DFT results

- Ba₂YPuS₆ (space group P2₁/c): r²SCAN+rVV10 average Ba Bader charge 1.52 e, average Y Bader charge 2.01 e, average Pu Bader charge 1.97 e, average S Bader charge -1.17 e
- MoTeSe (space group P-3m1): hybrid DFT (HSE06) calculated energy band gap 0.9 eV
- Sc₃HfC₃ (space group I4₁32): DFT-LDA (remark: the magnetic order is undecided) net magnetization 0.1 Bohr magnetons per atom
- ThH2Cl2 (space group R-3m): r²SCAN+rVV10 ΔE_hull 19 meV/atom, atomization energy per atom 4.28 eV atom⁻¹, D_calc 5.30 g cm⁻³, formation energy per atom including spin-orbit coupling -1.548 eV atom⁻¹
- C₉H₁₁Br₂NO₂ (space group P-1): r²SCAN+rVV10 formation energy from the elements -0.2 eV atom⁻¹
- Sc₄CoRh₂Ga (space group R-3m): DFT (r2SCAN) net magnetization 0.0 Bohr magnetons per atom
- Cu₄GaSn (space group Cmcm): DFT (r2SCAN) K0 122 GPa
- Mg2SnSiP4 (space group I-4), P vacancy: r²SCAN with HSE06 band edges E(3+/2+) - E_VBM 0.07 eV, E_CBM - E(3+/2+) 2.27 eV, E(2+/1+) - E_VBM 0.13 eV, E_CBM - E(2+/1+) 2.21 eV, E(1+/0) - E_VBM 1.21 eV, E_CBM - E(1+/0) 1.13 eV
- MnInO2(BO3) (space group P4bm): r²SCAN+U D_calc 4.76 g cm⁻³, formation energy ΔEcp relative to the most competing phases 264 meV/atom, density of states at the Fermi energy 0.02 per eV per atom
- amorphous B60Si21Na19 oxide: DFT (r2SCAN) (remark: a learned potential made the glass) static k value 4.708
- Y₃PdTe₂ (space group C2/m): r²SCAN+rVV10 reflection dip wavelength λ_dip 710 nm, reflectivity at the dip wavelength 22 %
- MgScCu2Ga2 (space group P-3m1), (11-20) surface, 4.2 Å film: DFT-LDA work function φ 4.5 eV